Ni5FeSb (space group P4/mmm) by r2SCAN => electrons per atom (filled shells, Sb 5p) 3.6, band centre from the Fermi level (filled shells, Sb 5p) -4.33 eV
Sn2Na2RbBr7 (space group Imm2) by r2SCAN+rVV10 => electrons per atom (filled shells, Rb 4p) 6.0, band centre from the valence band top (filled shells, Rb 4p) -11.62 eV, electrons per atom (filled shells, Sn 5s) 1.9, band centre from the valence band top (filled shells, Sn 5s) -5.95 eV, electrons per atom (filled shells, Sn 5p) 1.5, electrons per atom (filled shells, Br 4p) 5.5
Mn3B7O13I (Mn-I boracite) (space group F-43c) by r2SCAN+U => electrons per atom (filled shells, I 5p) 5.6, band centre from the valence band top (filled shells, I 5p) -2.06 eV
RbHg2F8 (space group P-1) by r2SCAN => electrons per atom (filled shells, Rb 4p) 6.0, band centre from the Fermi level (filled shells, Rb 4p) -7.85 eV, electrons per atom (filled shells, Hg 5d) 9.3, band centre from the Fermi level (filled shells, Hg 5d) -6.37 eV, electrons per atom (filled shells, F 2p) 5.6, band centre from the Fermi level (filled shells, F 2p) -2.93 eV
SnCaSeS (space group Pmm2) by r2SCAN+rVV10 => electrons per atom (filled shells, Sn 5s) 1.9, band centre from the valence band top (filled shells, Sn 5s) -6.45 eV, electrons per atom (filled shells, Sn 5p) 1.8, electrons per atom (filled shells, Se 4p) 5.1, band centre from the valence band top (filled shells, Se 4p) -3.77 eV, electrons per atom (filled shells, S 3p) 4.9
Tl2MnTe3O12 (space group R-3m) by r2SCAN => electrons per atom (filled shells, Te 5s) 0.7, band centre from the valence band top (filled shells, Te 5s) -10.07 eV, electrons per atom (filled shells, Te 5p) 1.3, band centre from the valence band top (filled shells, Te 5p) -5.99 eV, electrons per atom (filled shells, O 2p) 5.0, band centre from the valence band top (filled shells, O 2p) -2.69 eV
AlY2Ge (space group Amm2) by r2SCAN => electrons per atom (filled shells, Ge 4p) 3.2, band centre from the Fermi level (filled shells, Ge 4p) -2.56 eV
LaKP2S6 (space group P21/c) by r2SCAN => electrons per atom (filled shells, S 3p) 4.6, band centre from the valence band top (filled shells, S 3p) -1.94 eV
HfNa2TeO6 (space group R-3) by r2SCAN => electrons per atom (filled shells, O 2p) 5.1, band centre from the valence band top (filled shells, O 2p) -2.11 eV
Ag2K2Te3 (space group Cmcm) by r2SCAN+rVV10 => electrons per atom (filled shells, Te 5p) 4.8, band centre from the Fermi level (filled shells, Te 5p) -2.64 eV
WTe3O12 (space group P-1) by r2SCAN => electrons per atom (filled shells, O 2p) 5.0, band centre from the valence band top (filled shells, O 2p) -2.34 eV
Sr3In4Sn2 (space group C2/m) by r2SCAN => electrons per atom (filled shells, In 5s) 1.2, band centre from the Fermi level (filled shells, In 5s) -6.05 eV, electrons per atom (filled shells, In 5p) 2.4, band centre from the Fermi level (filled shells, In 5p) -2.78 eV, electrons per atom (filled shells, Sn 5s) 1.4, band centre from the Fermi level (filled shells, Sn 5s) -7.67 eV
In4La3Si (space group I4/mcm) by r2SCAN => electrons per atom (filled shells, In 5p) 2.0, band centre from the Fermi level (filled shells, In 5p) -1.98 eV, electrons per atom (filled shells, Si 3p) 2.7, band centre from the Fermi level (filled shells, Si 3p) -1.25 eV
Ba4GeSeBr2 (space group P2/m) by r2SCAN+rVV10 => electrons per atom (filled shells, Se 4p) 5.5, band centre from the Fermi level (filled shells, Se 4p) -3.36 eV, electrons per atom (filled shells, Br 4p) 5.8, band centre from the Fermi level (filled shells, Br 4p) -5.50 eV
Ru3CeSi2 (space group P6/mmm) by r2SCAN => electrons per atom (filled shells, Ce 5d) 2.2, band centre from the Fermi level (filled shells, Ce 5d) -2.26 eV, electrons per atom (filled shells, Ce 4f) 1.1, band centre from the Fermi level (filled shells, Ce 4f) -0.49 eV, electrons per atom (filled shells, Ru 4d) 7.5, band centre from the Fermi level (filled shells, Ru 4d) -2.41 eV
Ti4GeSi7 (space group P-1) by r2SCAN => electrons per atom (filled shells, Si 3p) 2.8, band centre from the Fermi level (filled shells, Si 3p) -4.52 eV